Calculated properties

According to r²SCAN+U and HSE06, monoclinic Mn₂VO₇P (#8) has an elastic tensor component C46 of 2.5 GPa.

At the rev-vdW-DF2 level, monoclinic vanadium tin selenide (VSnSe₄) (#12) shows a formation energy of -0.45 eV/atom.

At the r²SCAN + SOC level, electrons in Ga7AlSb8 (F-43m) (remark: The undoped crystal's own electrons and holes change the coefficient by 10 μV/K or more up to 10¹⁸ per cm³ at 600 K and up to 10¹⁹ at 900 K, and the second set's often at heavier doping and lower temperature too. Those values hang on the gap, and on giving electrons and holes the same relaxation time. r2SCAN usually makes a gap too narrow. HSE06 gives these bands a gap of 0.76 eV) shows a maximum power factor per unit relaxation time (PF/τ) for Seebeck magnitudes ≥ 100 μV/K at 300 K of 8.4 ×10¹⁰ W/(m K² s), a maximum power factor per unit relaxation time (PF/τ) for Seebeck magnitudes ≥ 100 μV/K at 600 K of 26 ×10¹⁰ W/(m K² s) and a maximum power factor per unit relaxation time (PF/τ) for Seebeck magnitudes ≥ 100 μV/K at 900 K of 63 ×10¹⁰ W/(m K² s).

At the r²SCAN+rVV10 shifted to the HSE06 gap level, KGaPaBr6 (P-31c) shows a static index of refraction (electronic only) of 1.78, a high-frequency dielectric constant of 3.17, an index of refraction at 589 nm of 1.81, a double refraction at long wavelengths of 0.052, a birefringence at 589 nm of 0.058 and an Abbe number Vd of 32.

At the PBEsol level, hexagonal YGaAl intermetallic (#194) shows a calculated band gap of 0.00 eV.

According to r²SCAN+rVV10, monoclinic thallium indium gallium bromide (TlInGaBr₃) (#11) has an average net Bader charge per Tl atom of 0.67 e, an average net Bader charge per In atom of 0.72 e, an average net Bader charge per Ga atom of 0.54 e and an average net Bader charge per Br atom of -0.65 e.

According to r2SCAN, tetragonal Cu₂Gd₂O₂SeS (#99) has a me* of 0.41 m₀.

According to r2SCAN, TaV2MoO6 (R3) has a magnetic ordering temperature in the mean-field approximation of 1180 K and a Weiss constant θ of -1000 K.

At the SevenNet-l3i5 (machine-learned potential) level, monoclinic Al₄Au₄TeSe₇ (#6) (remark: without LO-TO splitting) shows a highest optical phonon frequency at Γ of 350 cm⁻¹.

At the r²SCAN+U level, monoclinic UB₄O₈ (#15) shows a formation energy of -2.89 eV/atom.

According to TM, a neutral As vacancy in La6Sb3As2Te (C2/m) (36-atom cell) has an average DOS within approximately ±0.4 eV of the Fermi level of 0.386 states/eV per atom.

At the r²SCAN+D3(BJ) level, triclinic hafnium platinum selenide (Hf₃PtSe₈) (#1) (ordered, space group Cm) (remark: doubtful: it includes the strain energy of another functional's geometry) shows an E − E(C2/m ordering) of -0.066 meV atom⁻¹.

At the r²SCAN + SOC level, inverse spinel magnesium indate (#74) shows a valence-band spin splitting of 0.00 meV, a coefficient α of the SOC-induced valence-band spin splitting of 0.00 eV Å, a magnitude of the conduction-band spin splitting of 0.00 meV and a linear spin-splitting coefficient of the conduction band of 0.00 eV Å.

According to r²SCAN+rVV10, monoclinic indium tin telluride (InSnTe₃) (#12) has a cell volume per atom of 32.6 Å³ per atom.

At the MACE-MPA-0 (machine-learned potential) level, InGaAl2N4 (C2/m) shows a cell volume per atom of 10.0 Å³ per atom.

According to HSE06, a complex of a zirconium-on-yttrium substitution and a fluorine-on-oxygen substitution (Zr_Y–F_O) in cubic yttrium(III) oxide has a (-/2-) level relative to the valence band maximum of 5.54 eV and a (-/2-) level's depth below the conduction band minimum of 0.12 eV.